With r²SCAN, we obtain for TbNiAl4 in Cmcm a volume-specific absorption cross-section σ_abs/V of a small sphere in H₂O (400–700 nm) of 12 μm²/μm³ and a volume-specific absorption cross-section σ_abs/V of a small sphere in H₂O (700–1350 nm) of 4.8 μm²/μm³.

With r2SCAN+rVV10, we obtain for melt-quenched amorphous aluminum calcium silicon oxynitride (Ca/(Al+Ca+Si) = 0.3, Si/(Al+Ca+Si) = 0.16, N/(N+O) = 0.38) (remark: a learned potential made the glass; this method failed its lab check; its conductivities tend to be low) a harmonic (Allen-Feldman) thermal conductivity at 100 K of 0.487 W m-1 K-1, a harmonic (Allen-Feldman) thermal conductivity at 150 K of 0.720 W m-1 K-1, a harmonic (Allen-Feldman) thermal conductivity at 200 K of 0.884 W m-1 K-1, a harmonic (Allen-Feldman) thermal conductivity at 250 K of 1.00 W m-1 K-1, a harmonic (Allen-Feldman) thermal conductivity at 400 K of 1.19 W m-1 K-1 and a harmonic (Allen-Feldman) thermal conductivity at 500 K of 1.25 W m-1 K-1.

With r2SCAN+U+rVV10, we obtain for MoBr₂Cl₂ in C2/m, #12 a magnetization M of 0.00 μB per atom.

Calculations on Ag₃SbS₄ in Pmn2₁, #31 with r²SCAN yield a modulus of rigidity of 11.8 GPa, a Young's modulus E of 32.8 GPa, a ν of 0.39, a mass per unit volume of 4.92 g/cm^3, a bulk modulus of 50.5 GPa and a universal anisotropy of 0.32.